Simulation summary

Task: estimate the r2SCAN+D3(BJ)-ATM result for YLu2Sc3Pd6 [Immm].
Answer: conventional cell volume (Z = 2) 455.4 Å³ and volume per atom 18.98 Å³